- ordered Ga0.5In0.5P0.5As0.5 in Pmm2: DFT (PBEsol) unit-cell volume 95.86 Å³, number of atoms in the cell 4
- BaSnO2 in Pmmn: r2SCAN meta-GGA unit cell volume (Z = 2) 195.1 Å³
- B14Se5 in Cm: r2SCAN+rVV10 cell volume 489.8 Å³, number of atoms in the cell 38
- B2 YZn in Pm-3m: r2SCAN meta-GGA volume of the conventional unit cell (Z = 1) 45.36 Å³
- ZrCoNiSi2 in I-4m2: AM05 unit cell volume 132.2 Å³, number of atoms in the cell 10
- Ti3RuAl2N2 in P3m1: r2SCAN+SOC cell volume V (8 atoms) 104.6 Å³, volume per atom 13.08 Å³
- TiV4Mo in F-43m: vdW-DF2 unit cell volume 366.0 Å³, number of atoms in the cell 24, volume per atom 15.25 Å³
- rhombohedral potassium niobate in R3m: r2SCAN meta-GGA volume of the unit cell (hexagonal axes) 195.2 Å³, number of formula units Z 3
- LaZnGa in Imm2: HSE03+SOC cell volume (Z = 4) 274.9 Å³
- Ti3CTe in Pnma: r2SCAN+rVV10 unit cell volume (20 atoms) 301.8 Å³
- Ba6VO8 in Fm-3m: r2SCAN meta-GGA unit cell volume 1203 Å³, number of atoms in the cell 60, volume per atom 20.05 Å³
- ZrVSb in I4/mmm: HSE06 hybrid DFT volume of the conventional unit cell (12 atoms) 229.8 Å³
- GaSnTaS5 in P-1: r2SCAN+rVV10 unit cell volume 359.4 Å³, number of atoms in the cell 16
- OsC2O2I2 in P-1: r2SCAN+rVV10 unit cell volume 669.8 Å³, number of formula units Z 4
- ordered CoGe0.125Si0.875 in R3: DFT (PBEsol) volume of the unit cell (hexagonal axes) 514.5 Å³, number of atoms in the cell 48
- CuNiSb2 in P-3m1: DFT (PBE) volume of the conventional unit cell (Z = 1) 75.18 Å³, volume per atom 18.79 Å³
- MnFe3Se4 in I-42m: r2SCAN+rVV10 cell volume 362.6 Å³, number of atoms in the cell 16, volume per atom 22.66 Å³
- Na2Ta4O11 in R-3c: DFT (PBE) conventional cell volume (hexagonal axes, 102 atoms) 1259 Å³
- Nd2BeTiO6 in R-3: r2SCAN meta-GGA volume of the conventional unit cell (hexagonal axes) 321.6 Å³, number of atoms in the cell 30
- Tb2ZrAl9 in P4/mmm: r2SCAN meta-GGA cell volume V (12 atoms) 220.4 Å³
- BaBe2(PO4)2 in C2/c: r2SCAN meta-GGA conventional cell volume 1270 Å³, number of formula units Z 8, volume per atom 12.21 Å³
- InGa3N4 in R3m: CAM-B3LYP volume of the conventional unit cell (hexagonal axes) 296.0 Å³, number of formula units Z 3
- szomolnokite (FeSO4·H2O): revPBE+D3 (remark: D3 may have made this false) volume of the conventional unit cell (36 atoms) 367.2 Å³
- rhombohedral germanium selenide in R3m: DFT-LDA unit cell volume (hexagonal axes) 128.0 Å³, number of formula units Z 3
- Ir4SiGe in Pmn21: DFT (PBEsol) volume of the unit cell 164.7 Å³, number of formula units Z 2
- ordered AgGaS1.5Se0.5 in R3m: BEEF-vdW cell volume V (hexagonal axes, 24 atoms) 629.5 Å³
- Rb2In7Bi in P-4m2: r2SCAN+rVV10 unit-cell volume (10 atoms) 315.3 Å³
- Bi3ScTi3O12 in Pc: r2SCAN meta-GGA cell volume V 472.3 Å³, number of formula units Z 2
- La2CuSnO6 in P2_1/c: r2SCAN+rVV10 volume of the conventional unit cell (Z = 2) 259.4 Å³
- CrB-type yttrium monosilicide: PET-OMAD-S (machine-learned potential) unit-cell volume (8 atoms) 168.4 Å³
- RbHSe in P-1: AM05 unit cell volume 180.5 Å³, number of atoms in the cell 6, volume per atom 30.08 Å³
- Ti2VCu in P4_2/mmc: r2SCAN meta-GGA unit cell volume (8 atoms) 115.0 Å³